DFT results

[r²SCAN] YRhIr2B2 (Cmmm): field gradient Vzz (Y) = 8.12 ×10²¹ V/m², field gradient's asymmetry (Y) = 0.20, field gradient Vzz (Rh) = 4.90 ×10²¹ V/m², field gradient's asymmetry (B) = 0.45
[r2SCAN+U] PbFe(BO3)2 (R-3): colour CIELAB (L*) = 56, colour CIELAB (a*) = 3, colour CIELAB (b*) = 20, colour CIELAB (C*) = 20